- In2TeS4 in I4/m: r²SCAN net magnetization 0.00 Bohr magnetons per atom
- BaPtS in P6_3/mmc: GGA-PBEsol lowest optical phonon frequency at Γ (imaginary shown as negative) 46.21 cm^-1
- KY2AuTe4 in Cmcm: r2SCAN+rVV10 Vzz at the K nucleus -0.58 ×10²¹ V/m², EFG asymmetry (K) 0.10, K quadrupolar coupling magnitude 0.852 MHz, highest NQR transition frequency for K 0.427 MHz, Vzz at the Y nucleus 1.55 ×10²¹ V/m², EFG asymmetry (Y) 0.13
- L12 Pt3Ag, -1.6% strain applied along the [001] axis: HSE06 lowest optical phonon frequency at Γ (imaginary shown as negative) 120.5 cm^-1
- CoCu3 in I4/mmm: r²SCAN lowest optical phonon frequency at Γ (imaginary shown as negative) 183.5 cm^-1
- HgCd3Te4 in P-43m, holes: r2SCAN+SOC (remark: The undoped crystal's own electrons and holes change the coefficient by 10 μV/K or more up to 10¹⁸ per cm³ at 600 K and up to 10¹⁹ at 900 K, and the second set's often at heavier doping and lower temperature too. Those values, of which some even have their sign reversed, hang on the gap, and on giving electrons and holes the same relaxation time. r2SCAN usually makes a gap too narrow. HSE06 gives these bands a gap of 0.82 eV) maximum PF/τ at 900 K with a Seebeck coefficient of at least 100 μV/K in magnitude 31 ×10¹⁰ W/(m K² s)
- luzonite-type In0.25Ga0.75N: r2SCAN+SOC number density of carriers of each sign without doping at 900 K 1.2e+16 per cm³
- Li6Ni2O7 in P-1: r2SCAN+SOC r2SCAN+SOC band gap 0.86 eV
- Ruddlesden-Popper strontium orthotitanate in I4/mmm, N-on-O substitution (NO), Wyckoff 4c, x = 0, y = 0.5, z = 0: r2SCAN with HSE06 band edges (remark: further charges may be stable) unpaired-spin count for q = +3 2, unpaired-spin count for q = +2 1, unpaired-spin count for q = 0 1, unpaired-spin count for q = -1 0.00
- HfCu2Au8 in C2/m: r²SCAN imaginary part of the interband dielectric function at 0.5 eV 64, imaginary part of the interband dielectric function at 0.75 eV 53, imaginary part of the interband dielectric function at 1 eV 46, imaginary part of the interband dielectric function at 1.25 eV 44, imaginary part of the interband dielectric function at 1.5 eV 36, imaginary part of the interband dielectric function at 2 eV 20
- La3N2 in R-3m: r2SCAN+rVV10 reflectance trough wavelength 460 nm, reflectance at the dip minimum 20 %
- Rb6Sn5I6F10 in C2/m: r2SCAN+rVV10 first moment of the normalized rubidium partial phonon density of states 76 cm^-1, first moment of the normalized tin partial phonon density of states 110 cm^-1, first moment of the normalized iodine partial phonon density of states 56 cm^-1, first moment of the normalized fluorine partial phonon density of states 238 cm^-1
- Cu2MoTe4 in I-42m, free holes: r2SCAN+SOC (remark: The undoped crystal's own electrons and holes change the coefficient by 10 μV/K or more up to 10¹⁹ per cm³ at 600 K and up to 10²⁰ at 900 K, and the second set's often at heavier doping and lower temperature too. Those values hang on the gap, and on giving electrons and holes the same relaxation time. r2SCAN usually makes a gap too narrow. HSE06 gives these bands a gap of 0.71 eV) absolute Seebeck coefficient S(T = 600 K) at doping level N = 1e+18 cm⁻³ 252 μV K⁻¹, absolute Seebeck coefficient S(T = 600 K) at doping level N = 1e+19 cm⁻³ 364 μV K⁻¹, absolute Seebeck coefficient S(T = 600 K) at doping level N = 1e+20 cm⁻³ 207 μV K⁻¹, absolute Seebeck coefficient S(T = 600 K) at doping level N = 1e+21 cm⁻³ 82 μV K⁻¹
- BaHf(BO3)2 in R-3c: r²SCAN vib. free energy (50 K) 92 meV per atom, vib. free energy (100 K) 90 meV per atom, vib. free energy (200 K) 80 meV per atom, vib. free energy (298 K) 63 meV per atom, vib. free energy (600 K) -20 meV per atom, vib. free energy (1000 K) -180 meV per atom
- Hf2TiInC in P4/mmm: HSE06 lowest optical phonon frequency at Γ (imaginary shown as negative) 124.3 cm^-1
- Fe2Co3Ir2 in C2/m: r²SCAN iron 3d occupation number per atom 6.6, centre of gravity of the occupied Fe 3d states with respect to the Fermi energy -3.06 eV, cobalt 3d occupation number per atom 7.7, centre of gravity of the occupied Co 3d states with respect to the Fermi energy -2.71 eV, iridium 5d occupation number per atom 8.0, centre of gravity of the occupied Ir 5d states with respect to the Fermi energy -3.57 eV
- Na2CeAcS4 in P2/m: HSE06 calculated energy gap 3.06 eV
- CaFe3(CO3)4 in R3: r2SCAN+U electron effective mass 7.60 m0
- lead sulphate (PbSO4) in Pnma, conduction electrons: r2SCAN+SOC highest power factor normalised by the relaxation time at 300 K 14 ×10¹⁰ W/(m K² s), highest power factor normalised by the relaxation time at 600 K 23 ×10¹⁰ W/(m K² s), highest power factor normalised by the relaxation time at 900 K 27 ×10¹⁰ W/(m K² s)
- La6TlIn3 in Pmm2: GGA-PBEsol formation energy -0.42 eV per atom
- KCoBr3 in P6_3/mmc, ISPIN = 1: LDA mean density of states in a window of roughly ±0.2 eV centred on EF 1.145 states/eV per atom
- RbK2PbF8 in P2/m: r²SCAN NN F–F separation 1.98 Å, distance between the nearest lead and fluorine atoms 2.07 Å, distance between the nearest potassium and fluorine atoms 2.60 Å, distance between the nearest rubidium and fluorine atoms 2.84 Å
- sodium cyanamide (Na2CN2) in C2/m, (100)-oriented surface, t_film = 14.2 Å: LDA surface electron affinity 2.07 eV
- La4As3S in Cmmm: r2SCAN+rVV10 partial DOS of La 5d states at EF per eV and La atom 0.38, partial DOS of La 4f states at EF per eV and La atom 0.055, partial DOS of As 4s states at EF per eV and As atom 0.001, partial DOS of As 4p states at EF per eV and As atom 0.064, partial DOS of S 3p states at EF per eV and S atom 0.035